First-principles data

Pb₃Zn₂S₅ (C2/m) by r²SCAN+rVV10 => electron effective mass 0.21 electron masses